| compound | space group | method | reflectivity (450 nm) [%] | reflectivity (550 nm) [%] | reflectivity (633 nm) [%] | reflectivity (650 nm) [%] |
|---|---|---|---|---|---|---|
| CuPd2Y3 | P2_1/m, No. 11 | r²SCAN | 41 | 51 | 55 | 56 |
| Au12Ba | I4/mmm, No. 139 | r²SCAN | 44 | 60 | 69 | 71 |
| distrontium iridium tetroxide | I4/mmm, No. 139 | r²SCAN | 14 | 13 | 9 | 9 |
| SnOsPa | P-62m, No. 189 | r²SCAN | 54 | 53 | 51 | 51 |
| Zr2RhZn | P4/mmm | r²SCAN | 45 | 58 | 60 | 60 |
| Y5SnBi4 | I4/m | r2SCAN+rVV10 | 38 | 34 | 35 | 35 |
| Mg14YSi | Amm2, No. 38 | r²SCAN | 81 | 81 | 80 | 81 |
| InMg2Sb2 | P-3m1, No. 164 | r2SCAN+rVV10 | 56 | 49 | 40 | 39 |
| Ga4AuLa5 | P4/mmm, No. 123 | r²SCAN | 61 | 62 | 61 | 62 |
| CaNiAl4 | Pmma | r²SCAN | 65 | 64 | 63 | 63 |
| PdCd2In | P63/mmc | r²SCAN | 69 | 68 | 67 | 66 |
| IrZr2 | I4/mcm, No. 140 | r²SCAN | 50 | 54 | 55 | 54 |